Computed values

ScMg$_{3}$Ag$_{4}$ (P4/mmm, #123) was studied in r2SCAN, where its formation energy relative to the convex hull equals 20 meV atom⁻¹, its E$_{coh}$ per atom equals 2.80 eV atom⁻¹, its N(E$_{F}$) equals 0.43 per eV per atom, its Sommerfeld parameter γ from the bare DOS at E$_{F}$ equals 8.08 mJ/(mol K²) and its density equals 6.14 g/cm³. TmYb$_{2}$(BO$_{3}$)$_{2}$ (C2/m, #12) was studied in r2SCAN, where its formation energy relative to the convex hull equals 198 meV atom⁻¹, its N(E$_{F}$) equals 0.17 per eV per atom, its Sommerfeld parameter γ from the bare DOS at E$_{F}$ equals 4.5 mJ/(mol K²), its density equals 8.52 g/cm³, its M$_{tot}$ (excl. Tm 4f) equals 0.00 μB per formula unit and its formation energy with SOC equals -2.998 eV atom⁻¹.